Simulation summary

orthorhombic-I HfO2, CB electrons | HSE06 + SOC | highest power factor over relaxation time (300 K) 16 ×10¹⁰ W/(m K² s) | highest power factor over relaxation time (600 K) 35 ×10¹⁰ W/(m K² s) | highest power factor over relaxation time (900 K) 48 ×10¹⁰ W/(m K² s)
CaC2-III (space group C2/m), holes | r2SCAN + SOC | highest power factor over relaxation time (300 K) 18 ×10¹⁰ W/(m K² s) | highest power factor over relaxation time (600 K) 29 ×10¹⁰ W/(m K² s) | highest power factor over relaxation time (900 K) 33 ×10¹⁰ W/(m K² s)